{"formula": "Sr2Au3In4Ga", "sg": "P-4m2", "xc": "DFT-r2SCAN", "Re εr at 633 nm wavelength": -14, "Im(ε) at 633 nm": 15}
{"formula": "ordered Ge0.25Si0.75", "sg": "P-4m2", "xc": "r2SCAN with spin–orbit coupling", "remark": "The undoped crystal's own electrons and holes change the coefficient by 10 μV/K or more up to 10¹⁸ per cm³ at 600 K and up to 10¹⁹ at 900 K, and the second set's often at heavier doping and lower temperature too. Those values hang on the gap, and on giving electrons and holes the same relaxation time. r2SCAN usually makes a gap too narrow. HSE06 gives these bands a gap of 0.89 eV", "carrier concentration n = p in the undoped material at room temperature [per cm³]": 3e+14, "carrier concentration n = p in the undoped material at 600 K [per cm³]": 1.8e+17, "carrier concentration n = p in the undoped material at 900 K [per cm³]": 2.3e+18}
{"formula": "wurtzite InSb", "sg": "P63mc", "case": "C on Sb's site, in the growth that favours it most", "xc": "r2SCAN+rVV10 with HSE06 band edges", "ΔEf(q = 0) with the Fermi energy at the VBM [eV]": 2.97, "ΔEf(q = -1) with the Fermi energy at the VBM [eV]": 3.00}
{"formula": "MgGa2Al", "sg": "P4/mmm", "xc": "DFT-r2SCAN", "Re εr at 633 nm wavelength": -40, "Im(ε) at 633 nm": 27}
{"formula": "LaAuS2", "sg": "C2/m", "case": "(010) surface, 6.9 Å film", "xc": "DFT-HSE06", "computed bandgap [eV]": 2.33}
{"formula": "C11H12N2O2", "sg": "P-1", "xc": "r2SCAN+rVV10", "⟨V_Bader⟩(C) [Å3]": 10.0, "⟨V_Bader⟩(H) [Å3]": 6.5, "⟨V_Bader⟩(O) [Å3]": 15.5, "⟨V_Bader⟩(N) [Å3]": 10.8}
{"formula": "Sc6FeS2", "sg": "P-62m", "xc": "r2SCAN with spin–orbit coupling", "μ₀M_spin [T]": 0.12}
{"formula": "MgInSn4", "sg": "C2/m", "xc": "DFT-r2SCAN", "stiffness matrix element C44 [GPa]": 8.0, "stiffness matrix element C55 [GPa]": 22.2, "stiffness matrix element C66 [GPa]": 17.4, "stiffness matrix element C15 [GPa]": 9.3, "stiffness matrix element C25 [GPa]": -6.8, "stiffness matrix element C35 [GPa]": -1.5}
{"formula": "Cu2ZnSiS4", "sg": "Pc", "case": "F on S's site, site 2a at 0.62 0.14 0.99, in the growth that favours it most", "xc": "r2SCAN with HSE06 band edges", "ΔEf(q = +1) with the Fermi energy at the VBM [eV]": 0.35, "ΔEf(q = 0) with the Fermi energy at the VBM [eV]": 2.92, "ΔEf(q = -1) with the Fermi energy at the VBM [eV]": 4.20, "ΔEf(q = -2) with the Fermi energy at the VBM [eV]": 7.64, "ΔEf(q = -3) with the Fermi energy at the VBM [eV]": 10.67}
{"formula": "MgHgS2", "sg": "P-4m2", "case": "(001) surface, ending in half a plane of Hg over S", "xc": "DFT-r2SCAN", "mean tensile surface stress (τ11 + τ22)/2 [N/m]": -0.2}
{"formula": "CaAgAl", "sg": "P-62m", "xc": "DFT-r2SCAN", "computed bandgap [eV]": 0.00}
{"formula": "Sr2BiAlO6", "sg": "P2_1/c", "xc": "DFT-r2SCAN", "bulk modulus K [GPa]": 153}
{"formula": "KAm(NH2)4", "sg": "C2/c", "xc": "DFT-r2SCAN", "Am local moment [Bohr magnetons]": 5.54}
{"formula": "Mg2ZnO3", "sg": "Cmc2_1", "case": "N-for-O substitution, on the 4a site, fractional coordinates 0, 0.33, 0.89", "xc": "r2SCAN with HSE06 band edges", "zero-phonon transition energy for hole capture by the q = -1 defect [eV]": 2.58, "relaxation energy for hole capture in charge state -1 [eV]": 0.76, "average phonon energy for hole capture in charge state -1 [meV]": 61, "HR factor S, lower limit (h⁺ capture, charge state -1)": 12.5, "classical barrier ΔEb for non-radiative hole capture in the -1 charge state [eV]": 1.09, "free-to-bound emission peak (radiative hole capture, initial q = -1) [eV]": 1.82}
{"formula": "RuNi7", "sg": "Fm-3m", "xc": "SevenNet-0 (machine-learned potential)", "lowest zone-center optical phonon frequency (negative if imaginary) [cm-1]": 110.4}
{"formula": "Rb3Eu(PO4)2", "sg": "P-3m1", "xc": "DFT-r2SCAN", "fully spin-polarised energy range at the top of the valence band [eV]": 0.20, "energy separation between the spin-up and spin-down conduction band minima [eV]": 3.96}
{"formula": "Ba2SrIn2", "sg": "P-3m1", "xc": "DFT-HSE06", "lowest zone-center optical phonon frequency (negative if imaginary) [cm-1]": 53.74}
{"formula": "AgIn3Sn2S8", "sg": "R3m", "case": "119Sn Mössbauer spectrum", "xc": "DFT-r2SCAN", "⟨δ⟩ relative to CaSnO3 or SnO2 [mm/s]": 2.49}
{"formula": "BaHfS3", "sg": "Pnma", "case": "neutral Ba vacancy, Ba-rich", "xc": "DFT-r2SCAN", "net moment change [Bohr magnetons]": 0.0}
{"formula": "KScVCl6", "sg": "P-31c", "xc": "r2SCAN+U+rVV10", "spontaneous magnetization [T]": 0.14}
{"formula": "K3Al2As3", "sg": "P2_1/m", "case": "interstitial H atom", "xc": "r2SCAN+rVV10 with HSE06 band edges", "trap level Et − Ev (+1/-1) [eV]": 1.01, "trap depth Ec − Et (+1/-1) [eV]": 1.08}
{"formula": "wurtzite InAs", "sg": "P63mc", "case": "C on As's site, in the growth that favours it most", "xc": "r2SCAN+rVV10 with HSE06 band edges", "ΔEf(q = 0) with the Fermi energy at the VBM [eV]": 2.81, "ΔEf(q = -1) with the Fermi energy at the VBM [eV]": 2.86}
{"formula": "Sn3GeO5", "sg": "P2_1", "xc": "r2SCAN with spin–orbit coupling", "intrinsic Seebeck coefficient along the second most conductive axis at 900 K [μV K⁻¹]": -444, "undoped Seebeck coefficient along the third-best conducting direction at 900 K [μV K⁻¹]": 473}
{"formula": "ordered Hg0.4Zn0.6S", "sg": "R3m", "xc": "GW (G0W0@r2SCAN)", "computed bandgap [eV]": 1.49}